DFT results

| Compound | Space group | Method | Remark | Net magnetic moment [μB per formula unit] |
|---|---|---|---|---|
| Ca<sub>6</sub>RuO<sub>8</sub> | No. 225 | DFT-r2SCAN | - | 0.00 |
| NbSe3 | P21/m | OFR2 | - | 0.00 |
| Rb<sub>2</sub>KGdCl<sub>6</sub> | No. 225 | DFT-r2SCAN | - | 7.0 |
| Cd<sub>5</sub>(BO<sub>3</sub>)<sub>3</sub>I | No. 8 | DFT-r2SCAN | - | 0.00 |
| Bi<sub>2</sub>Co<sub>2</sub>O<sub>5</sub> | No. 7 | r²SCAN+U+rVV10 | - | 0.00 |
| Ti2Ni9Ir | C2/m | DFT-r2SCAN | - | 2.13 |
| CrCoRh | No. 63 | DFT-r2SCAN | - | 0.00 |
| LiNiInF<sub>6</sub> | No. 163 | PBE+U | another spin order may be lower | 2.00 |
| NiFe | No. 99 | DFT-PBE | another spin order may be lower | 3.20 |
| Ti<sub>2</sub>CO<sub>2</sub> | No. 187 | r²SCAN+rVV10 | - | 0.00 |
| Si<sub>3</sub>C | No. 122 | HSE06+D3 | - | 0.00 |
| CoAl3O6 | R-3 | r²SCAN+U | - | 0.00 |
| BC | No. 186 | DFT-PBE | - | 0.00 |
| AcPt<sub>2</sub>Al | No. 62 | DFT-r2SCAN | - | 0.00 |
| NaAsTe<sub>2</sub> | No. 15 | r²SCAN+rVV10 | - | 0.00 |
| Co<sub>3</sub>AgCu<sub>3</sub> | No. 44 | DFT-PBEsol | another spin order may be lower | 4.59 |
| K<sub>3</sub>ZrBBr<sub>10</sub> | No. 160 | DFT-r2SCAN | - | 0.00 |
| CoPt<sub>3</sub>Ni<sub>2</sub>Si<sub>3</sub> | No. 119 | DFT-r2SCAN | another spin order may be lower | 1.40 |
| tungsten trioxide (WO<sub>3</sub>) | No. 198 | r²SCAN+U | - | 0.00 |
| FePd<sub>3</sub>Pt | No. 8 | DFT-PBEsol | another spin order may be lower | 4.38 |
| RbKY<sub>2</sub>Ti<sub>2</sub>Sn<sub>2</sub>O<sub>12</sub> | No. 4 | r²SCAN+rVV10 | - | 0.00 |
| TlMnRhSe<sub>3</sub> | No. 186 | DFT-r2SCAN | - | 0.00 |
| AlSi<sub>4</sub>C<sub>4</sub>N | No. 31 | r²SCAN+rVV10 | - | 0.00 |
| LiMnCoSb | No. 216 | DFT-r2SCAN | - | 4.0 |
| Cs12Pb12B12Se37 | P1 | r²SCAN+rVV10 | - | 0.00 |
| Tb<sub>3</sub>Cu<sub>3</sub>Sb<sub>4</sub> | No. 220 | DFT-r2SCAN | 4f moments left out | 0.00 |
| MnFe<sub>3</sub> | No. 123 | DFT-PBEsol | other calculations of this phase find no net moment | 6.89 |
| CrGe<sub>2</sub>SeS<sub>2</sub> | No. 71 | DFT-r2SCAN | another spin order may be lower | 4.00 |
| RbVO<sub>2</sub>F<sub>2</sub> | No. 38 | DFT-r2SCAN | - | 0.00 |
| LaCrCl<sub>6</sub> | No. 225 | DFT-PBEsol | another spin order may be lower | 3.00 |
| YCo4C4 | P42/nmc | DFT-PBE | - | 0.00 |
| delafossite cuprous ferrite | No. 166 | revPBE | in its own antiferromagnetic order | 0.00 |